First-principles data

monoclinic IrNiMo (space group P2$_{1}$/m, no. 11) | r²SCAN | unit cell volume (Z = 2): 80.34 Å³
tetragonal ZnCaSi$_{3}$ (space group I4mm, no. 107) | rev-vdW-DF2 | unit cell volume: 184.8 Å³ | number of atoms in the cell: 10